First-principles data

Ga3AlAs3Sb (space group Cm)
functional: GFN1-xTB (tight binding)
conventional cell volume: 392.8 Å³
number of formula units Z: 2
volume per atom: 24.55 Å³